{"formula": "BiCdPuO6", "sg": "P-31c", "xc": "r2SCAN+U", "total spin moment [μB per formula unit]": 0.00}
{"formula": "infinite-layer YNiO2", "xc": "HISS", "remark": "doubtful; another spin order may be lower", "total spin moment [μB per formula unit]": 0.98}
{"formula": "tetragonal TaMn3Pd12", "sg": "No. 139", "xc": "r2SCAN", "total spin moment [μB per formula unit]": 0.00}
{"formula": "cubic CrCoRuGa", "sg": "No. 216", "xc": "r2SCAN", "total spin moment [μB per formula unit]": 0.00}
{"formula": "KInO2", "sg": "P63/mmc", "xc": "r2SCAN", "total spin moment [μB per formula unit]": 0.00}
{"formula": "Ca2Ir2Al", "sg": "Immm", "xc": "r2SCAN", "total spin moment [μB per formula unit]": 0.00}
{"formula": "orthorhombic Ti3CuGa2", "sg": "No. 65", "xc": "r2SCAN", "total spin moment [μB per formula unit]": 0.00}
{"formula": "rhombohedral MnNiTi2O6", "sg": "No. 146", "xc": "PBEsol", "remark": "other calculations of this phase find no net moment", "total spin moment [μB per formula unit]": 3.0}
{"formula": "rhombohedral DyBrF2", "sg": "No. 166", "xc": "HSE06+D3", "remark": "4f moments left out", "total spin moment [μB per formula unit]": 0.00}
{"formula": "tetragonal PbSiP2", "sg": "No. 122", "xc": "HSE06+D3", "total spin moment [μB per formula unit]": 0.00}
{"formula": "TaCr4Al3", "sg": "P4/mmm", "xc": "PBEsol", "remark": "another spin order may be lower", "total spin moment [μB per formula unit]": 8.52}
{"formula": "tetragonal NbCoPdSi2", "sg": "No. 119", "xc": "TM", "total spin moment [μB per formula unit]": 0.44}